DFT results

SrRh$_{2}$As$_{2}$ [P2$_{1}$/c]; r2SCAN; unit cell volume: 404.2 Å³; number of atoms in the cell: 20; volume per atom: 20.21 Å³
rock-salt LaN [Fm-3m]; AM05; cell volume (Z = 4): 144.7 Å³; volume per atom: 18.09 Å³
Rb$_{2}$Te$_{5}$ [C2/m]; MACE-MPA-0 (machine-learned potential); unit cell volume (14 atoms): 579.9 Å³
CaNi2 [P63/mmc]; PBEsol; volume of the unit cell: 177.4 Å³; number of formula units Z: 4
CaGe$_{2}$Te$_{3}$ [Immm]; r2SCAN; volume of the conventional unit cell (Z = 2): 347.1 Å³
Li5InO4 [C2/m]; PBEsol; unit-cell volume (20 atoms): 212.5 Å³
Sn$_{2}$SSe$_{3}$ [P3m1]; PBEsol+D3(BJ) (remark: doubtful: it relaxed to a cell whose proportions differ from the given one's by over 8%); unit cell volume: 279.3 Å³; number of formula units Z: 2
LaIr$_{2}$Be$_{2}$ [I4/mmm]; r2SCAN; volume of the conventional unit cell (Z = 2): 167.3 Å³
K$_{2}$CaP$_{2}$O$_{6}$ [C2/m]; r2SCAN; unit cell volume: 324.5 Å³; number of formula units Z: 2; volume per atom: 14.75 Å³
Zr6PdAu5 [C2/m]; r2SCAN; cell volume: 468.5 Å³; number of atoms in the cell: 24; volume per atom: 19.52 Å³
Pr$_{3}$InO [Pm-3m]; r2SCAN; unit cell volume (5 atoms): 126.5 Å³
TiNbAl$_{6}$ [C2/m]; PET-OMAD-S (machine-learned potential); unit cell volume: 250.0 Å³; number of atoms in the cell: 16
ZrPtGe [F-43m]; PBEsol; volume of the unit cell: 230.1 Å³; number of atoms in the cell: 12
ZrTi$_{2}$C$_{3}$ [Immm]; r2SCAN; unit cell volume: 134.4 Å³; number of atoms in the cell: 12; volume per atom: 11.20 Å³
Rb3Bi2PuTe6 [C2/m]; r2SCAN+rVV10; volume of the unit cell (24 atoms): 922.3 Å³
Ge2Si [Imm2]; GFN1-xTB (tight binding); unit-cell volume (Z = 4): 282.4 Å³
YTaGe [P4/nmm]; HSE06; cell volume V: 126.3 Å³; number of formula units Z: 2; volume per atom: 21.05 Å³
Zr$_{10}$Al$_{3}$Sb$_{3}$ [P-62m]; r2SCAN; volume of the unit cell: 347.0 Å³; number of atoms in the cell: 16
SeOCl$_{2}$ [P2$_{1}$/m]; vdW-DF3-opt2; volume of the unit cell (Z = 2): 190.6 Å³
Ba$_{24}$Mn$_{7}$GaO$_{40}$ [I-4m2]; r2SCAN+U; volume of the conventional unit cell: 2494 Å³; number of formula units Z: 2
ReSi2 [I4/mmm]; r2SCAN; unit cell volume: 78.24 Å³; number of formula units Z: 2
UIr$_{2}$Si$_{2}$ [I4/mmm]; r2SCAN; unit cell volume: 165.2 Å³; number of atoms in the cell: 10
CoPd$_{2}$ [Immm]; r2SCAN; volume of the unit cell (Z = 2): 83.22 Å³
Mo$_{2}$IrZn [P4/mmm]; r2SCAN; conventional cell volume: 58.51 Å³; number of formula units Z: 1; volume per atom: 14.63 Å³